r2SCAN run on PdGe [Cmcm] finished: calculated band gap = 0.0 eV
r2SCAN run on L12 LaPb3 [Pm-3m] finished: electron phonon coupling lambda = 0.88, three lowest branches share of lambda = 33 %, superconducting temperature = 3.7 K, superconducting temperature anisotropic = 3.8 K, superconducting temperature by McMillan's formula = 3.8 K, superconducting temperature by Allen and Dynes formula = 4.0 K; vs experiment: superconducting temperature 4.05 K (Cu3Au type)
r2SCAN run on MnZr₄S₈ (manganese zirconium sulfide) [F4̄3m] finished: field gradient Vzz (Mn) = 0.02 ×10²¹ V/m², field gradient Vzz (Zr) = 2.00 ×10²¹ V/m², field gradient's asymmetry (Zr) = 0.03, quadrupole coupling size (Zr) = 8.52 MHz, highest NQR line (Zr) = 2.56 MHz
r2SCAN+rVV10 run on Pm-3m NiAl(111) on P6/mmm AlB2(0001) finished: work of separation = 3.31 J/m², shortest distance across = 2.22 Å, contact potential = -0.10 eV
r2SCAN run on Ca₂Zr₃O₈ (calcium zirconium oxide) [C2/m] finished: energy of formation = -3.6 eV/atom
GW (G0W0 from PBE) run on double perovskite La₂ZnPtO₆ finished: calculated band gap = 3.1 eV
r2SCAN+rVV10 run on Ba3Sn2S7 [P21/c] finished: electron density of states mass = 2.3 m_e, effective density of conduction states at 300 K = 8.7e+19 per cm³, distance to the next conduction band = 0.00 eV, hole mass = 2.8 m_e, hole density of states mass = 3.7 m_e, effective density of valence states at 300 K = 1.8e+20 per cm³
r2SCAN run on Zr-Ir-Ga compound Zr₂IrGa₃ [Cm] finished: states at the Fermi level per eV per atom of its element (Zr 4d) = 0.93, states at the Fermi level per eV per atom of its element (Ir 5d) = 0.57, states at the Fermi level per eV per atom of its element (Ga 4s) = 0.025, states at the Fermi level per eV per atom of its element (Ga 4p) = 0.19
r2SCAN run on Ba2Au4In3Sn [P-4m2] finished: energy of formation = -0.6 eV/atom
r2SCAN run on Ca-Rh-Bi compound Ca₂Rh₂Bi [C2/c] finished: electrons per atom (filled shells, Rh 4d) = 8.7, band centre from the Fermi level (filled shells, Rh 4d) = -1.96 eV, electrons per atom (filled shells, Bi 6s) = 1.8, band centre from the Fermi level (filled shells, Bi 6s) = -11.60 eV, electrons per atom (filled shells, Bi 6p) = 3.8, band centre from the Fermi level (filled shells, Bi 6p) = -3.46 eV
r2SCAN run on BaMn₂As₂O [P4/mmm], spins up-up-down finished: net moment = 0.4 μB/atom
r2SCAN+U run on PbIn₂NpBr₈ (lead indium neptunium bromide) [P2/m] finished: site moments (Np) = 3.03 μB
r2SCAN+rVV10 run on Mg2Sn2As3P [C2] finished: gap slope with pressure = 86.0 meV/GPa, calculated gap slope with log volume = -4.92 eV, calculated least direct gap slope with log volume = -4.92 eV, hydrostatic bulk modulus = 57.2 GPa
r2SCAN run on Zr-Ti-Ru compound ZrTiRu [Cmcm] finished: field gradient Vzz (Zr) = -3.38 ×10²¹ V/m², field gradient's asymmetry (Zr) = 0.88, quadrupole coupling size (Zr) = 14.4 MHz, highest NQR line (Zr) = 3.88 MHz, field gradient Vzz (Ti) = 2.58 ×10²¹ V/m², field gradient's asymmetry (Ti) = 0.35
r2SCAN run on LaRu₂RhB₂ (lanthanum ruthenium rhodium boride) [Cccm] finished: density = 9.52 g/cm³, energy above competing phases = 33 meV/atom, cohesive energy = 6.29 eV/atom, states at Fermi level = 0.51 per eV per atom
r2SCAN+rVV10 with HSE06 band edges run on K₂ThSeS₂ [C2/m], S vacancy (V_S), in the growth that favours it most (remark: further charges may be stable) finished: formation energy with Fermi level at valence band top (charge +2) = -3.35 eV, formation energy with Fermi level at valence band top (charge +1) = -1.39 eV, formation energy with Fermi level at valence band top (charge 0) = 1.69 eV
HSE06 run on Ca₂PdPtGe₆ (calcium palladium platinum germanide) [Amm2] finished: density of states within about 0.4 eV of the Fermi level = 0.278 states/eV per atom
r2SCAN+rVV10 run on barium dichloride [P6̄2m] finished: rms displacement along one axis at 298 K (Ba) = 0.118 Å, rms displacement along one axis at 298 K (Cl) = 0.131 Å
r2SCAN run on Zr₄C₃ (zirconium carbide) [C2/m] finished: absorption of a small sphere in water (400 to 700 nm) = 14 μm²/μm³, absorption of a small sphere in water (700 to 1350 nm) = 6.8 μm²/μm³
r2SCAN run on Sc6AlSb2 [P-62m] finished: states at the Fermi level = 0.65 per eV per atom
r2SCAN run on Sc-Hf-Fe compound ScHfFe₂ [Fm3̄m] finished: interband ε2 (0.5 eV) = 27, interband ε2 (0.75 eV) = 25, interband ε2 (1 eV) = 32, interband ε2 (1.25 eV) = 35, interband ε2 (1.5 eV) = 32, interband ε2 (2 eV) = 24
WC run on Al6P5As [C222] finished: mean electron mass = 0.31 m_e
MACE-MPA-0 (machine-learned potential) run on Sc₂TiRh₅B₂ (scandium titanium rhodium boride) [P4/mbm], Sc-site Ta (Ta_Sc), 1 in 8 finished: substitution energy = 1.6 eV
r2SCAN run on Na₄Ga₃Si₃O₁₂Cl [P4̄3n], at 300 K finished: frequency below which heat is carried in 100 nm grains (50%) = 48 cm-1, frequency below which heat is carried in 100 nm grains (90%) = 118 cm-1